Task: estimate the GGA-PBEsol result for tetragonal terbium(III) phosphate.
Answer: unit cell volume (24 atoms) 288.2 Å³ and volume per atom 12.01 Å³

Task: estimate the HSE06 result for Cs2AgVSe4 [Fddd].
Answer: unit cell volume 3183 Å³ and number of atoms in the cell 64